Sc$_2$HfB$_4$O (R$\bar{3}$m) (spin-orbit: if heavy) was studied in the Boltzmann equation for a metal (on r2SCAN's electron-phonon coupling, with PBEsol's spin-orbit correction), where its phonon contribution to the electrical resistivity at 300 K at the r2SCAN level, with any spin-orbit coupling (SOC) correction included equals 17.61 μΩ·cm, its intrinsic (phonon-limited) resistivity along the easy transport direction at 300 K equals 15.44 μΩ·cm, its resistivity anisotropy ρ$_{max}$/ρ$_{min}$ equals 1.59, its electronic mean free path ℓ at T = 300 K from r²SCAN, with any spin–orbit coupling correction included equals 13.4 nm, its electron Drude lifetime τ$_D$ at T = 300 K from r2SCAN, with spin–orbit correction if any equals 20.3 fs and its r2SCAN resistivity of a square wire of width 8 nm at 300 K, including any spin-orbit correction equals 36.9 μΩ·cm.